Simulation summary

Ca5Ta4O15 (space group P-3c1, #165) was studied in r2SCAN meta-GGA, where its vibrational entropy (50 K) equals 29 J/(mol K), its vibrational entropy (100 K) equals 118 J/(mol K), its vibrational entropy (200 K) equals 317 J/(mol K), its vibrational entropy (298 K) equals 487 J/(mol K), its vibrational entropy (600 K) equals 850 J/(mol K) and its vibrational entropy (1000 K) equals 1140 J/(mol K).
Within r²SCAN+rVV10, HgCdSe2 (space group P-4m2) is found to have an isochoric heat capacity (50 K) of 49.2 J/(mol K), an isochoric heat capacity (100 K) of 77.6 J/(mol K), an isochoric heat capacity (200 K) of 93.2 J/(mol K), an isochoric heat capacity (298 K) of 96.8 J/(mol K), an isochoric heat capacity (600 K) of 98.8 J/(mol K) and an isochoric heat capacity (1000 K) of 99.6 J/(mol K).
Within r2SCAN meta-GGA, LuTaB4 (space group Immm) is found to have an energy above hull of 23 meV/atom, a cohesive energy of 7.02 eV/atom, a states at Fermi level of 0.12 per eV per atom, an unenhanced Sommerfeld coefficient of 1.68 mJ/(mol K²), a density of 11.24 g/cm³ and a formation energy with spin-orbit coupling of -0.845 eV/atom.
Within r2SCAN meta-GGA, HoCo2In (space group Pmma, #51) is found to have an energy above hull of 4 meV/atom, a states at Fermi level of 0.54 per eV per atom, an unenhanced Sommerfeld coefficient of 5.04 mJ/(mol K²), a density of 9.25 g/cm³ and a net moment without 4f moments of 0.00 μB per formula unit.
LaMnGe3 (space group I4mm, #107) was studied in r2SCAN meta-GGA, where its energy above hull equals 115 meV/atom, its cohesive energy equals 4.20 eV/atom, its states at Fermi level equals 0.46 per eV per atom, its unenhanced Sommerfeld coefficient equals 5.35 mJ/(mol K²) and its density equals 6.78 g/cm³.
Within PBEsol+DMFT, TiIrSi (space group Pnma, #62) is found to have an electronic heat capacity coefficient γ of 6.780 mJ/(mol K²).
MnNi6Ir2 (space group P-1, #2) was studied in r2SCAN meta-GGA, where its energy above hull equals 51 meV/atom, its cohesive energy equals 5.10 eV/atom, its states at Fermi level equals 0.99 per eV per atom, its unenhanced Sommerfeld coefficient equals 20.97 mJ/(mol K²), its density equals 12.35 g/cm³ and its formation energy with spin-orbit coupling equals -0.065 eV/atom.
Within r²SCAN+rVV10, non-crystalline Si22.4Y13.1O64.5 (remark: a learned potential made the glass) is found to have a vibrational entropy at 300 K of 2.01 k_B per atom and a zero-point energy of 89.2 meV/atom.